Calculated properties

Task: estimate the HSE12 result for Hf2Ru6B (Fm-3m) (on the lattice of Nb2Ru6B).
Answer: density of states within about 0.2 eV of the Fermi level 0.707 states/eV per atom